DFT results

With r2SCAN meta-GGA, we obtain for AlCoSc (Amm2) a total magnetic moment of 0.00 μB per formula unit.